DFT results

Calculations on Ni3YSi2 in P63/mmc with r²SCAN yield a theoretical bandgap energy of 0.0 eV. Calculations on SnSb2As in Pmm2 with HSE yield a theoretical bandgap energy of 0.0 eV. Calculations on MoAu4 in I4/mmm with PBEsol+D3(BJ)-ATM yield a theoretical bandgap energy of 0.0 eV. Calculations on Al4Ir6VTa in I4/mmm (+2.4% strain along [001], no Poisson relaxation) with vdW-DF-cx yield a theoretical bandgap energy of 0.0 eV. With HSE, we obtain for CuFr5O2S in P4/mmm a theoretical bandgap energy of 1.6 eV. With r²SCAN, we obtain for RhCoTa2 in P4/mmm a theoretical bandgap energy of 0.0 eV. With LC-ωPBE, we obtain for BiCu2LaO2S2 in P4mm a theoretical bandgap energy of 6.1 eV. With HSE, we obtain for RuSrBaO4 in I4mm a theoretical bandgap energy of 0.0 eV. With HSE, we obtain for SnO5S in Pnna a theoretical bandgap energy of 4.8 eV. With GW (G0W0 from PBE), we obtain for cinnabar-type mercury(II) selenide a theoretical bandgap energy of 1.4 eV. Experiment gives HgSe (F-43m) a band gap of 0.0 eV (zero-gap material). Calculations on HoTbRb2O4 in P2/m with HSE (remark: 4f levels left out) yield a theoretical bandgap energy of 5.0 eV. Calculations on AuVTi2 in P42/mmc with r²SCAN yield a theoretical bandgap energy of 0.0 eV. With GW (G0W0 from HSE06), we obtain for Si3As2 in P63/mmc (start: HSE06) a theoretical bandgap energy of 2.1 eV. With HSE, we obtain for stranskiite (CuZn2As2O8) a theoretical bandgap energy of 4.1 eV. With r2SCAN+rVV10, we obtain for C7H2BrCl2N in P21/c a theoretical bandgap energy of 3.5 eV. With PBEsol+DMFT, we obtain for a sheet of Mn2GeBr6 in C2/m (1 layer) a theoretical bandgap energy of 3.5 eV.